Computed values

Q: What does r2SCAN+rVV10 give for GaHg3AsSCl4 (space group P6_3mc, No. 186)?
A: The formation energy is -0.8 eV per atom.

Q: What does r2SCAN+U give for InNi2BiO6 (space group R3, No. 146)?
A: The bulk over shear modulus is 2.22, the longitudinal sound speed is 5.86 km/s, the transverse sound speed is 3.11 km/s, the mean sound speed is 3.48 km/s, the Debye temperature is 457 K and the minimum lattice thermal conductivity is 1.3 W/(m K).

Task: estimate the r2SCAN+U result for Cr3Ba5O12F (space group P6_3, No. 173).
Answer: electrons per atom (filled shells, F 2p) 5.7 and band centre from the valence band top (filled shells, F 2p) -4.60 eV

Q: What does r2SCAN+rVV10 give for C7H9LiO9S (space group P-1, No. 2)?
A: The elastic constant (C44) is 21.5 GPa, the elastic constant (C55) is 5.9 GPa, the elastic constant (C66) is 5.3 GPa, the elastic constant (C14) is 7.2 GPa, the elastic constant (C15) is -2.5 GPa and the elastic constant (C16) is -2.2 GPa.

Q: What does r2SCAN with HSE06 band edges give for sulfur substituting for fluorine in SrVO5SeF (space group Pbca, No. 61) (remark: further charges may be stable)?
A: The transition level above valence band (+1/-1) is 2.41 eV and the transition level below conduction band (+1/-1) is 2.08 eV.

Task: estimate the DFT-r2SCAN result for Cs2ZnZr2F12·6H2O (space group P2_1/c, No. 14).
Answer: quadrupole coupling size (Zn) 3.91 MHz, highest NQR line (Zn) 1.04 MHz, field gradient Vzz (Zr) 5.63 ×10²¹ V/m², field gradient's asymmetry (Zr) 1, quadrupole coupling size (Zr) 24.0 MHz and highest NQR line (Zr) 6.34 MHz

Task: estimate the r2SCAN+rVV10 result for RuOF2 (space group Immm, No. 71).
Answer: elastic constant (C11) 234 GPa, elastic constant (C12) 17.8 GPa, elastic constant (C13) 25.5 GPa, elastic constant (C22) 720 GPa, elastic constant (C23) 4.4 GPa and elastic constant (C33) 55.5 GPa

Task: estimate the DFT-r2SCAN result for Ti4C (space group R-3m, No. 166).
Answer: wavelength (dip in reflectance) 460 nm and reflectance (dip in reflectance) 45 %

Task: estimate the phonons at Γ and the response to a field (r2SCAN) result for ScGeAsTe4 (space group Pnma, No. 62) (temperature: 900, bands: hse06, carriers: holes, doping: 19).
Answer: static permittivity, as AMSET was given it 37.0 and polar phonon's effective energy 17 meV

Q: What does r2SCAN+rVV10 shifted to the HSE06 gap give for beta-K2Te2 (space group P6_3/mmc, No. 194)?
A: The calculated onset above band gap is 0.03 eV, the onset of direct absorption at 10 per μm is 2.49 eV, the direct absorption at 589 nm is 3.5 per μm and the efficiency of an ideal solar cell 0.5 μm thick by direct absorption is 29.9 %.

Task: estimate the r2SCAN+rVV10 result for SbS (space group P-3m1, No. 164).
Answer: interband ε2 (3 eV) 23 and interband ε2 (5 eV) 7.4

Q: What does r2SCAN+rVV10 give for Ca4BaSe5 (space group C2/m, No. 12)?
A: The rms displacement at 298 K (Se, a) is 0.094 Å, the rms displacement at 298 K (Se, b) is 0.094 Å and the rms displacement at 298 K (Se, c) is 0.094 Å.